Simulation summary

K2VSe3 in P-1 by r2SCAN+rVV10 → per-atom electron population of the occupied K(3p) states 6.0, normalized first moment of the occupied K 3p projected density of states about the VBM -13.87 eV, per-atom electron population of the occupied V(3d) states 3.8, normalized first moment of the occupied V 3d projected density of states about the VBM -2.20 eV, per-atom electron population of the occupied Se(4p) states 4.8, normalized first moment of the occupied Se 4p projected density of states about the VBM -2.38 eV
Hf4TaRu5 in P4/mmm by r²SCAN → average interband contribution to Im(ε) in the 800–2500 nm range 31